DFT results

According to r²SCAN with spin–orbit coupling, Ti₂VAuN (P4/mmm, tetragonal) has a mL(V) with spins along the c direction of 0.006 μ_B and an orbital moment of V for a-axis magnetisation of -0.018 μ_B.